formula; symmetry; method; result
Ta4LaGe2; Cmmm, no. 65; DFT (r2SCAN); "average La Bader charge 1.39 e; average Ta Bader charge 0.27 e; average Ge Bader charge -1.23 e"
Au3Pd4Zr; I4/mmm, no. 139; DFT (r2SCAN); "average Zr Bader charge 1.85 e; average Pd Bader charge -0.23 e; average Au Bader charge -0.31 e"
Ni2Ru2Rh; C2/m; DFT (r2SCAN); "average Ni Bader charge 0.06 e; average Ru Bader charge 0.05 e; average Rh Bader charge -0.22 e"
NiCs2BrCl6; I4/mmm, no. 139; r2SCAN+U+rVV10; "average Cs Bader charge 0.89 e; average Ni Bader charge 1.14 e; average Br Bader charge 0.26 e; average Cl Bader charge -0.53 e"
Ga3AuPt2Mg3; P-62m, no. 189; DFT (r2SCAN); "average Mg Bader charge 1.62 e; average Pt Bader charge -1.96 e; average Au Bader charge -1.51 e; average Ga Bader charge 0.19 e"
GaNi2YSi; P4/nmm, no. 129; DFT (r2SCAN); "average Y Bader charge 1.75 e; average Ni Bader charge -0.76 e; average Ga Bader charge -0.10 e; average Si Bader charge -0.13 e"
Ir4Ti3Ba2O18; P21/c, no. 14; DFT (r2SCAN); "average Ba Bader charge 1.68 e; average Ti Bader charge 2.33 e; average Ir Bader charge 2.08 e; average O Bader charge -1.04 e"
Ba8P5I; I-4, no. 82; r2SCAN+rVV10; "average Ba Bader charge 1.28 e; average P Bader charge -1.88 e; average I Bader charge -0.84 e"
Y2GaAl3; Pmm2; DFT (r2SCAN); "average Y Bader charge 1.47 e; average Ga Bader charge -1.89 e; average Al Bader charge -0.35 e"
MgIn4Ga4; I4/mmm; DFT (r2SCAN); "average Mg Bader charge 1.44 e; average In Bader charge -0.16 e; average Ga Bader charge -0.20 e"
NaLi2LaBr6; R3; r2SCAN+rVV10; "average Na Bader charge 0.88 e; average Li Bader charge 0.91 e; average La Bader charge 2.03 e; average Br Bader charge -0.79 e"
AuFe4Hf; F-43m, no. 216; DFT (r2SCAN); "average Hf Bader charge 1.62 e; average Fe Bader charge -0.15 e; average Au Bader charge -1.02 e"